Simulation summary

MoRh2Al (I4/mmm, No. 139) by HISS (remark: another spin order may be lower) -> total spin moment per formula unit 0.85 μB
Cs5MnS3I (P1, No. 1) by DFT-PBE -> total spin moment per formula unit 0.00 μB